Computed values

With r²SCAN, we obtain for Ca<sub>2</sub>CuAl<sub>7</sub> (space group P4mm) a volume of the conventional unit cell (Z = 1) of 197.9 Å³.
Calculations on Hf<sub>3</sub>N<sub>4</sub> (space group R-3m) with r²SCAN yield a cell volume V (hexagonal axes) of 249.6 Å³ and a number of formula units Z of 3.
With DFT-LDA, we obtain for MnS<sub>2</sub> (space group R-3m) a cell volume (hexagonal axes, 9 atoms) of 161.1 Å³.
With optB86b-vdW, we obtain for Ru<sub>2</sub>RhCo (space group P2/m) a volume of the conventional unit cell (Z = 1) of 51.33 Å³.